First-principles data

At the r²SCAN+rVV10 level, AgGeAsSe [R3m, No. 160] shows a total magnetic moment per formula unit of 0.00 μB.

At the r²SCAN+rVV10 level, AgLuTe₂ [R3̄m, No. 166] shows a total magnetic moment per formula unit of 0.00 μB.

According to DFT-r2SCAN, MgNbB4 [P6/mmm] has a total magnetic moment per formula unit of 0.00 μB.

At the DFT-r2SCAN level, CuBe2GaS4 [I-42m] shows a total magnetic moment per formula unit of 0.00 μB.

According to DFT-r2SCAN, La₂ZnTiO₆ (lanthanum zinc titanate) [I4/m, No. 87] has a total magnetic moment per formula unit of 0.00 μB.

At the vdW-DF-cx level, CeNiC₂ [Amm2, No. 38] shows a total magnetic moment per formula unit of 0.00 μB.

At the DFT-r2SCAN level, Co2NiPt3 [P-3m1] (remark: the magnetic order is undecided) shows a total magnetic moment per formula unit of 5.98 μB.

At the r²SCAN+U level, MnTi₂O₆ [C2/m, No. 12] shows a total magnetic moment per formula unit of 0.00 μB.

According to DFT-r2SCAN, RbSO2F [P21/m] has a total magnetic moment per formula unit of 0.00 μB.

According to DFT-r2SCAN, HfTeCl3 [P2/c] has a total magnetic moment per formula unit of 0.00 μB.

According to rev-vdW-DF2, η-Ti₃N₂ has a total magnetic moment per formula unit of 0.00 μB.

At the DFT-r2SCAN level, Zr4CdSi2 [Cmmm] shows a total magnetic moment per formula unit of 0.00 μB.

At the DFT-r2SCAN level, TaV₂C₂ [R3̄m, No. 166] shows a total magnetic moment per formula unit of 0.00 μB.

At the r²SCAN+rVV10 level, GeSb₂Se₅ [P2₁/m, No. 11] shows a total magnetic moment per formula unit of 0.00 μB.

According to r²SCAN+U, CdZrF6 [Fm-3m] has a total magnetic moment per formula unit of 0.00 μB.

According to DFT-r2SCAN, Sc2MgRe [P4/mmm] has a total magnetic moment per formula unit of 0.00 μB.

At the r²SCAN+SOC level, Co2NiMgN [P4/mmm] (remark: another spin order may be lower) shows a total magnetic moment per formula unit of 3.17 μB.

At the DFT-HSE06 level, La₂ScAlO₆ [C2/m, No. 12] shows a total magnetic moment per formula unit of 0.00 μB.

At the DFT-r2SCAN level, HfCo₄Al [F4̄3m, No. 216] shows a total magnetic moment per formula unit of 5.21 μB.

At the DFT-PBE level, MnB₂ (manganese diboride) [P6/mmm, No. 191] (remark: not the ground state) shows a total magnetic moment per formula unit of 1.79 μB.

At the DFT-r2SCAN level, La2OsO5 [I4/m] shows a total magnetic moment per formula unit of 0.00 μB.

According to r²SCAN+rVV10, Ba8Ag7PbTe8F8 [I-4m2] (remark: the magnetic order is undecided) has a total magnetic moment per formula unit of 1.00 μB.

At the DFT-r2SCAN level, wurtzite BeO [P63mc] shows a total magnetic moment per formula unit of 0.00 μB.

According to DFT-PBE, Sr₂Co₆As₅ [I4/mmm, No. 139] (remark: another spin order may be lower) has a total magnetic moment per formula unit of 0.51 μB.

According to DFT-r2SCAN, Sr₂Ca₅Ag₂ [Cmce, No. 64] has a total magnetic moment per formula unit of 0.62 μB.

According to HSE06+D3, Nb3Au [Pm-3n] has a total magnetic moment per formula unit of 1.3 μB.

At the DFT-r2SCAN level, HfTaNbC₃ [C2/c, No. 15] shows a total magnetic moment per formula unit of 0.00 μB.

At the DFT-PBE level, Li₄FeCo₃O₈ [R3̄m, No. 166] (remark: another spin order may be lower) shows a total magnetic moment per formula unit of 1.00 μB.

According to DFT-r2SCAN, NaV2F6 [Pmn21] has a total magnetic moment per formula unit of 5.00 μB.

At the DFT (LDA) level, HfV3O8 [C2/m] (remark: another spin order may be lower) shows a total magnetic moment per formula unit of 2.93 μB.

According to DFT-r2SCAN, Pt₃Si [Pm3̄m, No. 221] has a total magnetic moment per formula unit of 0.00 μB.

According to TPSS, Fe₃Co [Cmmm, No. 65] has a total magnetic moment per formula unit of 8.71 μB.